Calculated properties

orthorhombic perovskite CdHfO3 by r2SCAN → mean Bader basin volume (Cd) 14.2 Å³, mean Bader basin volume (Hf) 9.8 Å³, mean Bader basin volume (O) 12.7 Å³
MgAgZn3 (space group P21/m) by r2SCAN → electrons per atom (filled shells, Ag 4d) 9.9, band centre from the Fermi level (filled shells, Ag 4d) -5.34 eV, electrons per atom (filled shells, Zn 3d) 10, band centre from the Fermi level (filled shells, Zn 3d) -7.82 eV
InAsS (space group P21/m), 300 K by r2SCAN+rVV10 → median speed (heat carriers along the worst direction) 1.3 km/s, median lifetime (heat carriers along the worst direction) 2.5 ps
Ba2CuMoO6 (space group C2) by r2SCAN+U → electrons per atom (filled shells, Ba 5p) 5.9, band centre from the valence band top (filled shells, Ba 5p) -10.91 eV, electrons per atom (filled shells, Cu 3d) 9.2, band centre from the valence band top (filled shells, Cu 3d) -3.45 eV, electrons per atom (filled shells, Mo 4d) 3.3, band centre from the valence band top (filled shells, Mo 4d) -4.46 eV
TaFeP (space group Pnma) by r2SCAN+rVV10 → formation energy -0.76 eV per atom
Hf2SnGeO8 (space group C2/m), neutral Hf-site vacancy, simulation box of 36 atoms by DD-r2SCANH → calculated gap between filled and empty levels 2.954 eV, net spin moment of the cell 4 μB, largest spin moment on one atom 0.768 μB
Hg2MnCl6 (space group C2/m) by r2SCAN+U+rVV10 → hole mass (along b) 0.87 m_e
MnGa2SnN4 (space group I-42m) by HSE06 → formation energy -0.28 eV per atom